Computed values

Within a hydrogen-like model (on r2SCAN+rVV10's band mass), a substitutional Tl impurity at the Ge site in ordered Sn₀.₅Ge₀.₅Te (space group Pm) (remark: a hydrogen-like estimate) is found to have an acceptor level above the VBM of 0.00 eV and a distance of the deepest charge transition level from the closer band edge of 0.00 eV.
Within r²SCAN, Ca2In2O5 (space group Pnma) is found to have an energy separation between the two highest valence bands of 0.00 eV.
Within r2SCAN+rVV10, Eu2NI (space group R-3m) is found to have a heat of formation of -1.45 eV/atom.
SnW₃V₂ (space group Cmmm) was studied in r²SCAN, where its average bond length from W to its 8 closest atoms equals 2.735 angstrom.
H₂Si₂C₂O (space group P3̄m1) was studied in r2SCAN+rVV10, where its heat of formation equals -0.83 eV/atom.
Within r²SCAN, Ga₂AuPdBa (space group P4/nmm) is found to have an occupation n_5p per Ba atom of 5.9, an occupied Ba 5p band center relative to the Fermi level of -13.47 eV, an occupation n_4d per Pd atom of 9.4, an occupied Pd 4d band center relative to the Fermi level of -3.21 eV, an occupation n_5d per Au atom of 9.6 and an occupied Au 5d band center relative to the Fermi level of -4.92 eV.
Within SCAN+rVV10, BaNa₂P₂ (space group I4/mmm) is found to have an average electron effective mass of 0.44 m_0.
In₄Ba₉ (100) (space group I4/m) (outermost layer a half-occupied layer of Ba, subsurface In) was studied in r²SCAN, where its γ_surf equals 0.40 J m-2.